Calculations on Tl2CrU2S6 (space group C2/m) with r2SCAN+rVV10 yield an absolute local spin moment on Cr including SOC of 3.02 Bohr magnetons, an absolute local spin moment on U including SOC of 1.99 Bohr magnetons and a total spin moment M_spin with spin–orbit coupling (SOC) of 7.74 μB per formula unit.